Calculations on tetragonal MnScGe [P4/nmm, no. 129] with PBEsol yield a GH of 65.57 GPa, a polycrystalline Young's modulus (Hill) of 165.9 GPa, a C11 of 173.9 GPa, a C12 of 106.8 GPa, a C13 of 71.77 GPa and a C33 of 210.2 GPa.
With PBEsol, we obtain for In3Ga2Al2Sb7 [R3m] a GH of 24.29 GPa, a polycrystalline Young's modulus (Hill) of 62.25 GPa, a C11 of 82.77 GPa, a C12 of 32.11 GPa, a C13 of 26.58 GPa and a C33 of 91.17 GPa.
With r2SCAN, we obtain for monoclinic ordered In0.25Al0.75As0.75P0.25 [Pm, no. 6] a GH of 42.13 GPa, a polycrystalline Young's modulus (Hill) of 106.4 GPa, a ΔE_mix vs. Pmm2 InAl3As4 and Pmm2 InAl3P4 of 3.492 meV per atom, a Poisson's ratio (Hill) of 0.263, a calculated Vickers hardness (empirical relation) of 6.362 GPa and a polycrystalline longitudinal sound velocity of 5.724 km s⁻¹.
With PET-OMAD-S (machine-learned potential), we obtain for Cd2Sn2S3Se [R-3m] a GH of 24.90 GPa, a polycrystalline Young's modulus (Hill) of 66.21 GPa, a C11 of 93.47 GPa, a C12 of 45.18 GPa, a C13 of 53.80 GPa and a C33 of 90.71 GPa.
With PET-OMat-S (machine-learned potential), we obtain for orthorhombic PdTa2 [Fmmm, no. 69] a GH of 60.26 GPa, a polycrystalline Young's modulus (Hill) of 163.3 GPa, a Poisson's ratio (Hill) of 0.355, a polycrystalline longitudinal sound velocity of 4.202 km s⁻¹, a polycrystalline shear wave velocity of 1.993 km s⁻¹ and a Debye temperature from elastic wave velocities of 259.2 K.
Calculations on Sn3S5Te [P31m] with r²SCAN+D3(BJ) yield a GH of 19.97 GPa, a polycrystalline Young's modulus (Hill) of 49.57 GPa and a Poisson's ratio (Hill) of 0.241.
With vdW-DF2, we obtain for orthorhombic ordered Al0.5In0.25Ga0.25As0.25Sb0.75 [Amm2, no. 38] a GH of 21.64 GPa, a polycrystalline Young's modulus (Hill) of 54.18 GPa, a Poisson's ratio (Hill) of 0.252, a calculated Vickers hardness (empirical relation) of 3.268 GPa, a polycrystalline longitudinal sound velocity of 3.881 km s⁻¹ and a polycrystalline shear wave velocity of 2.236 km s⁻¹.
Calculations on Na2CdSbH [P4/mmm] with PET-MAD-S 1.6 (machine-learned potential) yield a GH of 24.85 GPa, a polycrystalline Young's modulus (Hill) of 60.94 GPa, a C11 of 88.81 GPa, a C12 of 6.30 GPa, a C13 of 25.55 GPa and a C33 of 47.35 GPa.
Calculations on CsNaHgSe2 [I-4m2] with PET-OMat-S (machine-learned potential) yield a GH of 8.85 GPa, a polycrystalline Young's modulus (Hill) of 22.65 GPa, a C11 of 39.01 GPa, a C12 of 8.44 GPa, a C13 of 9.49 GPa and a C33 of 24.33 GPa.
With rVV10, we obtain for trigonal ordered Ge0.6Sn0.4SSe [P3m1, no. 156] a GH of 16.19 GPa, a polycrystalline Young's modulus (Hill) of 42.28 GPa, a C11 of 99.05 GPa, a C12 of 38.46 GPa, a C13 of 20.94 GPa and a C33 of 30.83 GPa.
With PET-OMAD-S (machine-learned potential), we obtain for orthorhombic MgBa2As2 [Ibam, no. 72] a GH of 16.34 GPa, a polycrystalline Young's modulus (Hill) of 42.78 GPa, a Poisson's ratio (Hill) of 0.309, a polycrystalline longitudinal sound velocity of 3.521 km s⁻¹, a polycrystalline shear wave velocity of 1.851 km s⁻¹ and a Debye temperature from elastic wave velocities of 195.7 K.
Calculations on orthorhombic Cu2SrO4 [Pmna, no. 53] with PBEsol yield a GH of 35.62 GPa, a polycrystalline Young's modulus (Hill) of 92.70 GPa, a Poisson's ratio (Hill) of 0.301, a polycrystalline longitudinal sound velocity of 5.064 km s⁻¹ and a polycrystalline shear wave velocity of 2.701 km s⁻¹.
With LDA, we obtain for rhombohedral ordered Cs1.5Li1.5Sb [R-3m, no. 166] a GH of 5.28 GPa, a polycrystalline Young's modulus (Hill) of 14.19 GPa, a C11 of 25.16 GPa, a C12 of 10.69 GPa and a C13 of 10.82 GPa.
Calculations on tetragonal Ge [P42/mnm, no. 136] with LDA yield a GH of 35.99 GPa, a polycrystalline Young's modulus (Hill) of 90.18 GPa, a ΔE vs. the cubic diamond phase of 108.8 meV per atom, a Poisson's ratio (Hill) of 0.253 and a calculated Vickers hardness (empirical relation) of 5.434 GPa. In experiments on Ge (Fd-3m), the shear modulus is 52 GPa (300 K), the Young's modulus is 131.1 GPa (298 K), the Poisson's ratio is 0.278 (close to -s12/s11, cube-axis value) and the microindentation hardness is 7.644 GPa.
With PET-OMat-S (machine-learned potential), we obtain for tetragonal Li2BeSiTe4 [I-4, no. 82] a GH of 14.96 GPa, a polycrystalline Young's modulus (Hill) of 38.56 GPa, a C11 of 45.53 GPa, a C12 of 18.16 GPa, a C13 of 26.17 GPa and a C33 of 42.41 GPa.
Calculations on AuSnCo6In4 [P3m1] with MACE-MPA-0 (machine-learned potential) yield a GH of 18.46 GPa, a polycrystalline Young's modulus (Hill) of 51.73 GPa, a C11 of 134.5 GPa, a C12 of 99.10 GPa, a C13 of 62.94 GPa and a C33 of 97.18 GPa.
With PET-MAD-S 1.6 (machine-learned potential), we obtain for trigonal BiLiF6 [P312, no. 149] a GH of 21.48 GPa, a polycrystalline Young's modulus (Hill) of 50.62 GPa, a C11 of 53.61 GPa, a C12 of 8.90 GPa, a C13 of 11.43 GPa and a C33 of 67.12 GPa.
With PET-OMat-S (machine-learned potential), we obtain for trigonal In6P5Sb [P3m1, no. 156] a GH of 26.26 GPa, a polycrystalline Young's modulus (Hill) of 67.46 GPa, a C11 of 86.71 GPa, a C12 of 36.68 GPa, a C13 of 29.30 GPa and a C33 of 105.6 GPa.
With PET-OMat-S (machine-learned potential), we obtain for rhombohedral ordered In0.5Ga2.5BSb4 [R3m, no. 160] a GH of 26.91 GPa, a polycrystalline Young's modulus (Hill) of 68.41 GPa, a C11 of 83.93 GPa, a C12 of 30.81 GPa, a C13 of 28.19 GPa and a C33 of 107.7 GPa.
Calculations on tetragonal ZnCuYLa [P4mm, no. 99] with MACE-MPA-0 (machine-learned potential) yield a GH of 25.72 GPa, a polycrystalline Young's modulus (Hill) of 66.62 GPa, a C11 of 76.31 GPa, a C12 of 37.62 GPa, a C13 of 43.06 GPa and a C33 of 91.14 GPa.